Compound & Symmetry & System & Theory & Remark & Result \\
\hline
YPtMn & Pmma & same cell size and shape as YNiMn & r2SCAN & - & density of states within about 0.2 eV of the Fermi level 0.704 states/eV per atom \\
Ba$_{2}$TaSnO$_{6}$ & P4/mmm & - & SOGGA & - & density of states within about 0.2 eV of the Fermi level 0.104 states/eV per atom \\
MoMn$_{2}$Al & Fm$\bar{3}$m & - & HSE06 & doubtful & density of states within about 0.2 eV of the Fermi level 0.370 states/eV per atom; spin polarisation near the Fermi level -38.60 %; largest spin moment on one atom 3.814 μB \\
MoRuCoAl & Pmmm & - & PBEsol & - & density of states within about 0.2 eV of the Fermi level 0.622 states/eV per atom; mean Fermi velocity 3.838 10⁵ m/s; spin polarisation near the Fermi level 41.01 %; shear modulus (Hill average) 87.23 GPa; Young's modulus (Hill average) 233.2 GPa; largest spin moment on one atom 1.191 μB \\